Calculated properties

AgLi₂Rb₃F₉ in P-3m1, No. 164 by r2SCAN => field gradient Vzz (Li) 0.24 ×10²¹ V/m², field gradient's asymmetry (Li) 0.00, quadrupole coupling size (Li) 0.228 MHz, highest NQR line (Li) 0.114 MHz, field gradient Vzz (Ag) -0.07 ×10²¹ V/m², field gradient's asymmetry (Ag) 0.00